monoclinic ordered Zr0.5Ti0.5SeS in P2/m | r2SCAN+rVV10 | unit-cell volume 134.8 Å³ | number of atoms in the cell 6 | volume per atom 22.46 Å³
tetragonal CaLaMo2O8 in I-4 | r2SCAN+U | unit-cell volume 327.1 Å³ | number of atoms in the cell 24
tetragonal HfS2 in P42/nmc | GGA-PBEsol | unit-cell volume 118.5 Å³ | number of atoms in the cell 6 | volume per atom 19.76 Å³
cubic MnPtCoSn in F-43m | MACE-MPA-0 (machine-learned potential) | unit-cell volume 244.4 Å³ | number of atoms in the cell 16
monoclinic Ba2Cu2Cd2S5 in C2/m | HSE06 hybrid DFT | unit-cell volume 514.6 Å³ | number of atoms in the cell 22
monoclinic Hg2Mg4S2Te3Se in Cm | GGA-PBEsol | unit-cell volume 693.5 Å³ | number of formula units Z 2 | volume per atom 28.90 Å³
orthorhombic Sc2Co2Zn in Immm | GGA-PBEsol | unit-cell volume (Z = 2) 150.8 Å³
tetragonal Pd3CuZn2 in P4/mmm | MACE-MPA-0 (machine-learned potential) | unit-cell volume (Z = 1) 85.00 Å³